DFT results

Calculations on SmCo2P2 in I4/mmm with r2SCAN yield an energy above hull of 0.0 meV/atom, a states at Fermi level of 0.39 per eV per atom, an unenhanced Sommerfeld coefficient of 4.65 mJ/(mol K²), a density of 7.70 g/cm³ and a net moment without 4f moments of 0.00 μB per formula unit.

With PET-OMAD-S (machine-learned potential), we obtain for ScGe2NbO6 in Amm2 a lowest optical phonon at the zone centre (negative if imaginary) of 92.44 cm⁻¹, a mean linear thermal expansion coefficient at 300 K of 3.630 10⁻⁶/K, a mean Grüneisen parameter at 300 K of 0.378, a heat capacity at constant pressure at 300 K of 199.5 J/(mol K) and an entropy at 298.15 K of 223.9 J/(mol K).